Simulation summary

When chalcopyrite AgGaSe2 (I-42d) (+2.4% uniaxial strain along [110], other dimensions held) is calculated with PET-OMAD-S+D3(BJ) (machine-learned potential), the lowest optical phonon at the zone centre (negative if imaginary) is 20.28 cm⁻¹. When MgTe (R-3m) (+1% biaxial strain in the (0001) plane) is calculated with HSE06+D3(BJ), the lowest optical phonon at the zone centre (negative if imaginary) is 63.59 cm⁻¹. We ran PBEsol on AgGaSiSe4 (I-4) and found that its lowest optical phonon at the zone centre (negative if imaginary) is 49.09 cm⁻¹, its mean electronic relative permittivity is 7.864, its long-wavelength refractive index (mean over directions) is 2.804 and its birefringence (extraordinary less ordinary index) is -0.002. When LaNi2As2 (I4/mmm) (biaxial ε_∥ = -0.75%, (001) plane) is calculated with PET-MAD-S 1.6 (machine-learned potential), the lowest optical phonon at the zone centre (negative if imaginary) is 37.14 cm⁻¹. When InAl3P4 (I-42m) is calculated with r²SCAN, the lowest optical phonon at the zone centre (negative if imaginary) is 113.2 cm⁻¹, the mean lattice thermal conductivity at 300 K is 30.47 W/(m K), the lattice thermal conductivity across the c axis at 300 K is 31.46 W/(m K), the lattice thermal conductivity along the c axis at 300 K is 28.47 W/(m K) and the mean lattice thermal conductivity at 300 K with a single isotope of each element is 30.55 W/(m K). When LaO2 (P-1) is calculated with r²SCAN, the lowest optical phonon at the zone centre (negative if imaginary) is 64.44 cm⁻¹. We ran HSE06 on PuGe2 (P6/mmm) (remark: not the ground state; doubtful: the cell isn't fully relaxed) and found that its lowest optical phonon at the zone centre (negative if imaginary) is 67.56 cm⁻¹. We ran PET-OMAD-S (machine-learned potential) on Hg5ZnSe2Te4 (P3m1) and found that its lowest optical phonon at the zone centre (negative if imaginary) is 13.21 cm⁻¹. We ran PET-OMat-S (machine-learned potential) on WZnAl2 (I-4m2) and found that its lowest optical phonon at the zone centre (negative if imaginary) is 134.1 cm⁻¹. We ran r²SCAN on Hf2GaN (P63/mmc) (under uniaxial strain of +1% in the [1-100] direction) and found that its lowest optical phonon at the zone centre (negative if imaginary) is 58.36 cm⁻¹. When Y2AgGe (Amm2) is calculated with PET-OMAD-S (machine-learned potential), the lowest optical phonon at the zone centre (negative if imaginary) is 95.26 cm⁻¹. When SiF4 (I-43m) (at 2 GPa) is calculated with PET-MAD-S 1.6+D3(BJ) (machine-learned potential), the lowest optical phonon at the zone centre (negative if imaginary) is 154.5 cm⁻¹.